## In4BN2Sb3 (R3m)
DFT-LDA results
mean atomic volume: 21.5 Å3/atom

## Pnma BaCO3(100) on top of Fm-3m ThO2(111)
r2SCAN+rVV10 with HSE06 band edges results
VBO (BaCO3 − ThO2): -0.34 eV
CBO (BaCO3 − ThO2): -0.11 eV

## skutterudite Co2Ge3Te3 (R-3), O on Te's site, site 18f at 0.05 0.6 0.6, in the growth that favours it most
r2SCAN with HSE06 band edges results
remark: further charges may be stable
energy of formation for net charge 0 with the electron chemical potential at the VBM: 2.49 eV
energy of formation for net charge -1 with the electron chemical potential at the VBM: 3.38 eV

## NbCoNi6 (C2/m)
r2SCAN meta-GGA results
net magnetization: 0.50 T
spin polarization at the Fermi level: -39 %